Computed values

Task: estimate the r2SCAN+rVV10 result for orthorhombic Sn3GeSi2 [Imm2, #44].
Answer: unit cell volume (Z = 2) 328.4 Å³

Task: estimate the HSE06 result for Pb2HgSnSe4 [R-3m].
Answer: unit cell volume (hexagonal axes) 654.5 Å³, number of formula units Z 3 and volume per atom 27.27 Å³

Q: What does rVV10 give for TiMoReS6 [Cm]?
A: The unit cell volume is 333.5 Å³ and the number of formula units Z is 2.

Task: estimate the PET-OMat-S (machine-learned potential) result for cubic VPd2Pb [Fm-3m, #225] (remark: not the ground state).
Answer: unit cell volume (16 atoms) 281.2 Å³ and volume per atom 17.58 Å³

Q: What does MS0 give for Sn3Te [P4/mmm]?
A: The unit cell volume (4 atoms) is 116.9 Å³ and the volume per atom is 29.23 Å³.

Q: What does SevenNet-0 (machine-learned potential) give for tetragonal Ca4CI4 [I4/mmm, #139]?
A: The unit cell volume (Z = 2) is 531.2 Å³.

Q: What does LDA give for Li6MgCl8 [Fm-3m]?
A: The unit cell volume is 996.6 Å³, the number of atoms in the cell is 60 and the volume per atom is 16.61 Å³.

Task: estimate the BEEF-vdW result for rhombohedral MgCd2Hg2S5 [R3m, #160].
Answer: unit cell volume (hexagonal axes, 30 atoms) 790.7 Å³

Q: What does r2SCAN+rVV10 give for monoclinic BaIr(PO4)2 [C2/m, #12]?
A: The unit cell volume (24 atoms) is 320.6 Å³.

Task: estimate the HSE03+SOC result for rhombohedral NaBiZr2O6 [R3, #146].
Answer: unit cell volume (hexagonal axes, 30 atoms) 411.4 Å³

Q: What does HSE06 give for InGa3AlAs2Sb3 [Cm]?
A: The unit cell volume is 549.7 Å³ and the number of formula units Z is 2.

Q: What does r²SCAN give for hexagonal YAu [P63/mmc, #194]?
A: The unit cell volume (Z = 2) is 103.6 Å³ and the volume per atom is 25.90 Å³.